DFT results

crystal & symmetry & method & result \\
\hline
PtY$_2$Rb$_2$O$_6$ & C2/m & r2SCAN & distance to the next valence band 0.00 eV \\
PuCaF$_6$ & Fm$\bar{3}$m & r2SCAN shifted to the HSE06 gap & onset of direct absorption at 10 per μm 7.52 eV; direct absorption at 589 nm 0.00 per μm; efficiency of an ideal solar cell 0.5 μm thick by direct absorption 0.0 % \\